First-principles data

| Compound | Space group | Functional | Cell volume V (Z = 4) [Å³] |
|---|---|---|---|
| orthorhombic Mg4InSbTe4 | #20 | HSE06 | 1367 |